Computed values

GaP, vacancy-S pair (V_P–S_P); r2SCAN meta-GGA (remark: the host may rearrange around S_P–v_P(0); S_P–v_P can rearrange into a lower defect); metastable (+1/0) CTL above the VBM: 0.44 eV
InIrSe3 (R-3, rhombohedral), mobile electrons; HSE06 with spin–orbit coupling; (PF/τ)_max (300 K): 7.9 ×10¹⁰ W/(m K² s); (PF/τ)_max (600 K): 20 ×10¹⁰ W/(m K² s); (PF/τ)_max (900 K): 31 ×10¹⁰ W/(m K² s)
hexagonal delafossite YCuO2, +0.8% (10-10) biaxial strain; PET-OMat-S (machine-learned potential); atomic volume: 15.7 Å³/atom
Sc2In2Se5S (Cm, monoclinic); r2SCAN+D3(BJ); lowest zone-centre optic mode frequency (negative when imaginary): 30.63 cm-1
hexagonal Ti2AlC (0001) on top of cubic PbTiO3 (110); r2SCAN+rVV10; shortest film–substrate distance: 1.96 Å; interface dipole potential: 1.16 eV
SrAl6Zn4 (P-6m2, hexagonal); r2SCAN+rVV10+SOC; calculated bandgap: 0.00 eV
Ti2IrAl3 (P6_3/mmc, hexagonal); r2SCAN meta-GGA; real part of the relative permittivity at 633 nm: -1.6; imaginary part of the dielectric function at 633 nm: 26
C18H28N4O8 (P-1); r2SCAN+rVV10; E_f: -0.42 eV per atom
Ac5Nb2O12 (C2/m, monoclinic); r2SCAN meta-GGA; electron effective mass m*: 6.80 m₀
Ba5Pt2Sn (I4/mcm, tetragonal); DFT (PBEsol); E_f: -0.65 eV per atom
Li2SiSO6 (R3, rhombohedral); PET-OMat-S (machine-learned potential); lowest zone-centre optic mode frequency (negative when imaginary): 280.6 cm-1
Mo12PtGe3 (Pmmm, orthorhombic); r2SCAN meta-GGA; Ge 4p electron count per atom (filled states): 2.9; occupied Ge 4p band center relative to the Fermi level: -4.43 eV
Ba2Ir2In3Sn (Cm, monoclinic); r2SCAN meta-GGA; average Bader volume per Ba atom: 27.5 Å3; average Bader volume per Ir atom: 27.3 Å3; average Bader volume per In atom: 25.3 Å3; average Bader volume per Sn atom: 26.5 Å3
Sr2IrIn8 (P4/mmm, tetragonal); r2SCAN meta-GGA; PDOS(EF) of strontium 4d orbitals per eV per atom of Sr: 0.45; PDOS(EF) of iridium 5d orbitals per eV per atom of Ir: 0.37; PDOS(EF) of indium 5s orbitals per eV per atom of In: 0.073; PDOS(EF) of indium 5p orbitals per eV per atom of In: 0.30
Mg2FePt5 (Pbam); r2SCAN meta-GGA; compression modulus: 187 GPa
Ba2BiZrO6 (P-1), (010) surface, ending in half a plane of Bi over O; r2SCAN meta-GGA; scalar surface stress ½ Tr f (positive if tensile): 1.0 N/m
TaRh (P4/mmm, tetragonal); PBEsol+DMFT; largest persistent d-electron local moment in the paramagnet: 0.026 μB; max. d-shell μ_inst: 1.251 μB; quasiparticle mass enhancement: 1.034
AgSnGaF6 (P3, trigonal), -1.5% (0001) biaxial strain; BEEF-vdW; strain energy: 2.203 meV/atom; mean biaxial stress (tension positive): -1.173 GPa
ZnMnTe2 (R3m, rhombohedral); r2SCAN+rVV10; vibrational free energy at 50 K: 22 meV/atom; vibrational free energy at 100 K: 15 meV/atom; vibrational free energy at 200 K: -11 meV/atom; vibrational free energy at 298 K: -50 meV/atom; vibrational free energy at 600 K: -211 meV/atom; vibrational free energy at 1000 K: -484 meV/atom
TiVCr2N4 (Pmmm, orthorhombic); HSE06 hybrid DFT (remark: doubtful); largest local magnetic moment (spin contribution): 2.713 μB
Yb6TeO12 (R-3); r2SCAN meta-GGA; Yb 5d electron count per atom (filled states): 1.1; DOS-weighted average of E − E_VBM over occupied Yb 5d states: -3.25 eV; Yb 4f electron count per atom (filled states): 13.1; DOS-weighted average of E − E_VBM over occupied Yb 4f states: -1.36 eV; Te 5s electron count per atom (filled states): 0.7; DOS-weighted average of E − E_VBM over occupied Te 5s states: -10.03 eV
LaNi2BiAs (P4/nmm, tetragonal); r2SCAN meta-GGA; electric field gradient (EFG) Vzz at lanthanum nuclei: -4.11 ×10²¹ V/m²; La-site field-gradient asymmetry parameter: 0.00; abs(CQ) for La: 20.5 MHz; highest NQR transition frequency for La: 4.39 MHz; electric field gradient (EFG) Vzz at bismuth nuclei: 10.2 ×10²¹ V/m²; Bi-site field-gradient asymmetry parameter: 0.00
La5Y3 (Cmmm, orthorhombic); r2SCAN meta-GGA; La 5d electron count per atom (filled states): 2.4; occupied La 5d band center relative to the Fermi level: -0.87 eV; La 4f electron count per atom (filled states): 0.1; Y 4d electron count per atom (filled states): 1.8; occupied Y 4d band center relative to the Fermi level: -0.75 eV
YNbO4 (P2/c, monoclinic); PET-OMAD-S (machine-learned potential) (remark: without LO-TO splitting); highest phonon wavenumber at q = 0 (without LO–TO splitting): 783 cm-1; vs expt.: YNbO4 (M fergusonite (monoclinic), C2/c): highest zone-centre phonon = 832 cm⁻¹ (Raman-active modes only, Raman spectroscopy)